Formula  Space group  Case  Theory  Result
Tl2AgAuTe2  P-6m2  -  HSE06 hybrid DFT  calculated band gap 0.0 eV
Cr5B2P  I4/mcm  (101) surface, ending in P over Cr  r2SCAN meta-GGA  work function 4.6 eV